Compound & Theory & Phonon entropy Sph(50 K) [J/(mol K)] & Phonon entropy Sph(100 K) [J/(mol K)] & Phonon entropy Sph(200 K) [J/(mol K)] & Phonon entropy Sph(298 K) [J/(mol K)] & Phonon entropy Sph(600 K) [J/(mol K)] & Phonon entropy Sph(1000 K) [J/(mol K)] \\
\hline
C15 Pt2Eu & r²SCAN & 21.6 & 57.3 & 103.8 & 132.6 & 184.2 & 222.3 \\